{"compound": "Zr₃Si₅", "space_group": "P-62m", "method": "HSE", "conventional cell volume (8 atoms) [Å³]": 132.4}
{"compound": "WO₂ (tungsten(IV) oxide)", "space_group": "P6₃/mmc", "method": "r2SCAN+D3(BJ)-ATM", "unit cell volume [Å³]": 68.98, "number of formula units Z": 2}
{"compound": "YScAl₂O₆", "space_group": "P-3m1", "method": "r²SCAN", "volume of the unit cell [Å³]": 110.5, "number of formula units Z": 1}
{"compound": "Tl₂WCl₆", "space_group": "Fm-3m", "method": "revPBE", "cell volume V [Å³]": 1149, "number of formula units Z": 4}
{"compound": "YRh₆SnB₂", "space_group": "Fm-3m", "method": "r²SCAN", "conventional cell volume (40 atoms) [Å³]": 568.4, "volume per atom [Å³]": 14.21}
{"compound": "SiGe₃C₄", "space_group": "P-43m", "method": "GGA-PBEsol", "cell volume V [Å³]": 91.84, "number of formula units Z": 1}
{"compound": "FeRuSi₄", "space_group": "Cmce", "method": "r²SCAN", "conventional cell volume [Å³]": 627.4, "number of formula units Z": 8}
{"compound": "IrPTe", "space_group": "P2₁3", "method": "GGA-PBE", "volume of the unit cell [Å³]": 226.0, "number of atoms in the cell": 12, "volume per atom [Å³]": 18.83}
{"compound": "K₂FeGeTe₄", "space_group": "I-42m", "method": "HSE", "remark": "doubtful: the cell isn't fully relaxed", "unit cell volume (Z = 2) [Å³]": 534.6}
{"compound": "Pb₂Y₂ZnW₂O₁₂", "space_group": "R-3", "method": "GGA-PBEsol", "unit cell volume (hexagonal axes) [Å³]": 711.1, "number of atoms in the cell": 57}
{"compound": "Zr₂PtSi₂", "space_group": "Immm", "method": "r²SCAN", "unit cell volume [Å³]": 169.2, "number of formula units Z": 2}
{"compound": "Sc₂H₂Br₃Cl", "space_group": "P3m1", "method": "r2SCAN+rVV10", "unit cell volume (8 atoms) [Å³]": 149.0, "volume per atom [Å³]": 18.63}
{"compound": "Sr₄NiPtCu₂P₄", "space_group": "Imm2", "method": "MACE-MPA-0 (machine-learned potential)", "cell volume (Z = 2) [Å³]": 505.9, "volume per atom [Å³]": 21.08}
{"compound": "Rb2NaVF6", "space_group": "Fm-3m", "method": "r2SCAN+U", "unit-cell volume [Å³]": 602.4, "number of atoms in the cell": 40, "volume per atom [Å³]": 15.06}
{"compound": "Ac₂Al₂Ge", "space_group": "Cmcm", "method": "r²SCAN", "cell volume V (Z = 4) [Å³]": 568.4}
{"compound": "BeCa₂O₃", "space_group": "Imm2", "method": "GGA-PBEsol", "unit cell volume [Å³]": 135.9, "number of atoms in the cell": 12}
{"compound": "Rb₃Na₂US₆", "space_group": "C2/m", "method": "r2SCAN+rVV10", "volume of the unit cell [Å³]": 660.5, "number of formula units Z": 2}
{"compound": "FeTiCl4", "space_group": "C2/m", "method": "r2SCAN+U+rVV10", "unit cell volume (12 atoms) [Å³]": 266.3, "volume per atom [Å³]": 22.19}
{"compound": "Cd2Zn2SnGeO8", "space_group": "Pmm2", "method": "MACE-MPA-0 (machine-learned potential)", "unit cell volume [Å³]": 179.4, "number of formula units Z": 1, "volume per atom [Å³]": 12.81}
{"compound": "NiAs (nickel monoarsenide)", "space_group": "Cmcm", "method": "r²SCAN", "unit cell volume (8 atoms) [Å³]": 124.3}
{"compound": "MoNiGe", "space_group": "Pnma", "method": "MACE-MPA-0 (machine-learned potential)", "unit cell volume [Å³]": 161.6, "number of formula units Z": 4}
{"compound": "PbHgS₂", "space_group": "P3m1", "method": "LDA", "cell volume V (Z = 1) [Å³]": 113.9}
{"compound": "Ir2CoAl4", "space_group": "R-3m", "method": "MACE-MPA-0 (machine-learned potential)", "unit-cell volume (hexagonal axes) [Å³]": 306.2, "number of atoms in the cell": 21}
{"compound": "KRbCdSnCl₆", "space_group": "R3", "method": "GGA-PBEsol", "cell volume V (hexagonal axes, 30 atoms) [Å³]": 876.7}
{"compound": "Cu2BeGeTe4", "space_group": "I-42m", "method": "HSE", "conventional cell volume (Z = 2) [Å³]": 411.8}
{"compound": "Tl₂RhCl₆", "space_group": "R-3", "method": "r2SCAN+rVV10", "conventional cell volume (hexagonal axes, Z = 3) [Å³]": 657.5}
{"compound": "Hf₂NbGe₂", "space_group": "P4/mbm", "method": "r²SCAN", "volume of the conventional unit cell (Z = 2) [Å³]": 179.7}
{"compound": "MoTi₄C₅", "space_group": "I4/m", "method": "GGA-PBEsol", "unit cell volume (Z = 2) [Å³]": 197.7}
{"compound": "Ta4Se9", "space_group": "R3m", "method": "r2SCAN+D4", "unit cell volume (hexagonal axes) [Å³]": 1031, "number of atoms in the cell": 39, "volume per atom [Å³]": 26.43}
{"compound": "Al₂S₃ (aluminium sulphide)", "space_group": "R-3c", "method": "PET-OMAD-S (machine-learned potential)", "conventional cell volume (hexagonal axes) [Å³]": 512.6, "number of atoms in the cell": 30, "volume per atom [Å³]": 17.09}
{"compound": "ordered BaZr₀.₅Ti₀.₅S₃", "space_group": "Fm-3m", "method": "LDA", "cell volume (40 atoms) [Å³]": 899.3}
{"compound": "B2 PdAl", "method": "vdW-DF3-opt2", "unit cell volume [Å³]": 28.58, "number of atoms in the cell": 2}